Calculated properties

revPBE+D3(BJ) predicts that trigonal Se has a cell volume (3 atoms) of 69.76 Å³.